Calculated properties

FeHgCs2Br6 (I4/mmm) by r2SCAN+U+rVV10 → magnetisation 0.14 T
Mn5CuSe8 (F-43m) by r2SCAN → magnetisation 0.78 T, spin polarisation at Fermi level 100 %
PbMn(SeO4)2 (R32) by r2SCAN+U → magnetisation 0.36 T
Cs2P (P-1) by r2SCAN+rVV10 → magnetisation 0.043 T, spin polarisation at Fermi level -28 %
Ni7(PO4)6 (P-1) by r2SCAN+U → magnetisation 0.30 T, spin polarisation at Fermi level 100 %
GaAuCr4C2 (P-6m2) by r2SCAN → magnetisation 0.039 T, spin polarisation at Fermi level 48 %
Np2UO6 (Immm) by r2SCAN+U → magnetisation 0.77 T
Zn9Pt4Zr11 (Cmmm) by r2SCAN → magnetisation 0.029 T, spin polarisation at Fermi level -14 %
NpPaMnO6 (C2/c) by r2SCAN+U → magnetisation 0.62 T
UNaK2Br8 (P2/m) by r2SCAN+U → magnetisation 0.025 T
Pd2YbSi2 (I4/mmm) by r2SCAN → magnetisation 0.039 T, spin polarisation at Fermi level -50 %
ScNiRhGa (F-43m) by r2SCAN → magnetisation 0.13 T, spin polarisation at Fermi level -15 %
Np3PuO8 (Pm-3m) by r2SCAN → magnetisation 0.51 T
Mo5Ta6Ti (Cmmm) by r2SCAN → magnetisation 0.038 T, spin polarisation at Fermi level 1 %
Mn2AgRb3Br9 (P-3m1) by r2SCAN+U+rVV10 → magnetisation 0.23 T, spin polarisation at Fermi level 100 %
GaFe3 (Pm-3n) by r2SCAN → magnetisation 1.79 T, spin polarisation at Fermi level -29 %
CrFe2Zn (Cmm2) by r2SCAN → magnetisation 1.08 T, spin polarisation at Fermi level 15 %
Ir3MnY2 (R-3m) by r2SCAN → magnetisation 0.34 T, spin polarisation at Fermi level 17 %
Yb2ZnS2O14Te2 (P-1) by r2SCAN → magnetisation 0.078 T
FeTi4 (I4/m) by r2SCAN → magnetisation 0.11 T, spin polarisation at Fermi level 0.0 %
RhNiLi4O6 (C2) by r2SCAN+U → magnetisation 0.12 T, spin polarisation at Fermi level -100 %
Al4Ga2Ba3 (P-6m2) by r2SCAN → magnetisation 0.004 T, spin polarisation at Fermi level 19 %
MgMnNi4 (F-43m) by r2SCAN → magnetisation 0.95 T, spin polarisation at Fermi level -56 %
Ni4Hf (P4/mmm) by r2SCAN → magnetisation 0.15 T, spin polarisation at Fermi level -80 %